DFT results

PET-OMAD-S (machine-learned potential) predicts that ZnSnTe2 in I4/mcm, #140 has a cell volume of 410.4 Å³ and a number of atoms in the cell of 16.